{"compound": "zinc-blende Ge0.5Si0.5", "space_group": "F-43m, #216", "method": "r2SCAN with spin-orbit coupling", "r²SCAN valence-band split-off gap Δso [eV]": 0.176, "r2SCAN spin splitting at the valence band maximum [meV]": 0.000, "spin splitting at the bottom of the conduction band with the r2SCAN meta-GGA [meV]": 0.000, "valence-band-edge valley splitting calculated with r²SCAN [meV]": 0.000}